Simulation summary

crystal & space group & method & result \\
\hline
RbLiHgSe₂ & I-4m2, No. 119 & r2SCAN+rVV10 & η_Q(Rb) 0.00; EFG tensor eigenvalue V_zz for Li -0.039 ×10²¹ V/m²; η_Q(Li) 0.00 \\
CrZrSe3 & R-3 & DFT-r2SCAN & η_Q(Se) 0.10 \\
RuIr3O8 & Immm & DFT-r2SCAN & η_Q(Ru) 0.97; magnitude of the Ru quadrupole coupling constant 126 MHz; highest-frequency Ru NQR line 33.4 MHz \\
Cu₂GaBS₄ & I-4, No. 82 & DFT-r2SCAN & η_Q(S) 0.91; magnitude of the S quadrupole coupling constant 15.8 MHz; highest-frequency S NQR line 8.91 MHz \\
Rb₄NaZn₃F₁₂ & Im-3m, No. 229 & DFT-r2SCAN & η_Q(Zn) 0.00; magnitude of the Zn quadrupole coupling constant 8.50 MHz; highest-frequency Zn NQR line 2.55 MHz \\
HfIrAl & P-62m, No. 189 & DFT-r2SCAN & η_Q(Hf) 0.13; EFG tensor eigenvalue V_zz for Al 0.90 ×10²¹ V/m²; η_Q(Al) 0.65 \\
Cu₃ScTe₄ & P-43m, No. 215 & r2SCAN+rVV10 & η_Q(Te) 0.00 \\
RaFeOsO₆ & P312, No. 149 & r2SCAN+U & η_Q(Ra) 0.00; EFG tensor eigenvalue V_zz for Fe -0.66 ×10²¹ V/m²; η_Q(Fe) 0.00; EFG tensor eigenvalue V_zz for O 6.34 ×10²¹ V/m²; η_Q(O) 0.70 \\
InAl₃Sb₄ & P-43m, No. 215 & r2SCAN+rVV10 & η_Q(Sb) 0.00; magnitude of the Sb quadrupole coupling constant 35.9 MHz; highest-frequency Sb NQR line 10.8 MHz \\
Tm4Ir7Ge6 & Im-3m & DFT-r2SCAN & η_Q(Ge) 0.00 \\
CaSc₂Pd₄Ga & R-3m, No. 166 & DFT-r2SCAN & η_Q(Ga) 0.00; magnitude of the Ga quadrupole coupling constant 13.3 MHz; highest-frequency Ga NQR line 6.65 MHz \\
Mn₂Co₂RhIrAl₂ & P-4m2, No. 115 & DFT-r2SCAN & η_Q(Mn) 0.83; magnitude of the Mn quadrupole coupling constant 2.08 MHz; highest-frequency Mn NQR line 0.565 MHz; EFG tensor eigenvalue V_zz for Rh -0.40 ×10²¹ V/m²; η_Q(Rh) 0.00 \\
BaMgZn₂Al₂ & P-3m1, No. 164 & DFT-r2SCAN & η_Q(Zn) 0.00; magnitude of the Zn quadrupole coupling constant 12.0 MHz; highest-frequency Zn NQR line 3.60 MHz; EFG tensor eigenvalue V_zz for Al 2.01 ×10²¹ V/m²; η_Q(Al) 0.00; magnitude of the Al quadrupole coupling constant 7.14 MHz \\
ScTiGa2 & P4/mmm & DFT-r2SCAN & η_Q(Ga) 0.00; magnitude of the Ga quadrupole coupling constant 35.6 MHz; highest-frequency Ga NQR line 17.8 MHz \\
Cr₂RhIr₅ & Amm2, No. 38 & DFT-r2SCAN & η_Q(Rh) 0.96 \\
Ca₂InSn & P4/mmm, No. 123 & DFT-r2SCAN & η_Q(Sn) 0.00 \\